Calculated properties

YbRhAl in No. 62 by DFT (r2SCAN) → field gradient Vzz (Rh) -5.67 ×10²¹ V/m², field gradient's asymmetry (Rh) 0.81, field gradient Vzz (Al) -1.10 ×10²¹ V/m², field gradient's asymmetry (Al) 0.19, quadrupole coupling size (Al) 3.89 MHz, highest NQR line (Al) 1.16 MHz
CaCuAuGa2 in No. 119 by DFT (r2SCAN) → field gradient Vzz (Ca) -0.22 ×10²¹ V/m², field gradient's asymmetry (Ca) 0.00, quadrupole coupling size (Ca) 0.213 MHz, highest NQR line (Ca) 0.046 MHz, field gradient Vzz (Cu) 0.38 ×10²¹ V/m², field gradient's asymmetry (Cu) 0.00